| Compound | Symmetry | Functional | Result |
|---|---|---|---|
| Ca3NAs | Pm-3m, no. 221 | LDA | unit-cell volume 100.9 Å³; number of formula units Z 1 |
| Nb4Ta2C3N3 | P3m1, no. 156 | vdW-DF-cx | unit-cell volume 129.1 Å³; number of formula units Z 1; volume per atom 10.76 Å³ |
| Ti2S3Se | P-3m1, no. 164 | rVV10 | unit-cell volume 243.6 Å³; number of atoms in the cell 12 |
| Cu2Ag2AsO6 | C2/m, no. 12 | r²SCAN+U | unit-cell volume 264.9 Å³; number of formula units Z 2; volume per atom 12.04 Å³ |
| Al2GaY | P4/mmm, no. 123 | HSE | unit-cell volume (4 atoms) 76.17 Å³ |
| Sc2W2C3 | C2/m | PET-OMAD-S (machine-learned potential) | unit-cell volume (14 atoms) 175.7 Å³ |
| Sn7C | Pmm2 | HSE | unit-cell volume (Z = 1) 234.5 Å³; volume per atom 29.31 Å³ |
| IrSrGe2Si | I4mm, no. 107 | r²SCAN | unit-cell volume (10 atoms) 195.9 Å³ |
| Rb2ZnSnS4 | I-4 | HSE | unit-cell volume (Z = 2) 464.6 Å³ |
| InLiCs2Sb2 | Ibam, no. 72 | r²SCAN+rVV10 | unit-cell volume 868.8 Å³; number of atoms in the cell 24 |
| Cd3Pb2S3Se2 | R3m, no. 160 | HSE | unit-cell volume (hexagonal axes, 30 atoms) 919.0 Å³; volume per atom 30.63 Å³ |
| Na7CuGa8Si16O48 | C2 | r²SCAN | unit-cell volume 1670 Å³; number of atoms in the cell 160 |
| V5TlS8 | C2/m, no. 12 | GGA-PBEsol | unit-cell volume (Z = 2) 443.0 Å³; volume per atom 15.82 Å³ |
| aluminate sodalite Al6Sr4O12S | - | r²SCAN | unit-cell volume (Z = 2) 799.1 Å³ |
| VAlAsO6 | P42nm, no. 102 | r²SCAN+U | unit-cell volume (18 atoms) 166.0 Å³; volume per atom 9.220 Å³ |
| rhombohedral LaAlO3 | R-3c | GGA-PBEsol | unit-cell volume (hexagonal axes) 323.7 Å³; number of atoms in the cell 30 |